DFT results

[TM] C6H8Al2O4 (#2): CBM effective mass = 0.82 m₀
[hybrid DFT (HSE06)] RbGaBiH (rubidium gallium bismuth hydride) (#156): CBM effective mass = 0.02 m₀
[HLE17] RbYIn2I6 (R3) (remark: doubtful): CBM effective mass = 3.83 m₀
[r2SCAN+U] Na3FeIn2O6 (sodium iron indium oxide) (#12): CBM effective mass = 1.10 m₀
[r2SCAN+U] cobalt pyroarsenate (#2): CBM effective mass = 0.41 m₀
[DFT-PBEsol] Cu2SiSe3 (Cc), -2.4% biaxial strain in the (010) plane, other dimensions held: CBM effective mass = 0.08 m₀
[DFT (r2SCAN)] Rb3NpO4 (rubidium neptunium oxide) (#13): CBM effective mass = 22.00 m₀
[DFT (r2SCAN)] BaW2Se6 (barium tungsten selenide) (#12): CBM effective mass = 0.48 m₀
[DFT (r2SCAN)] nickel carbonate (#167), +1% strain applied along the [1-100] axis (remark: not the ground state; doubtful): CBM effective mass = 2.98 m₀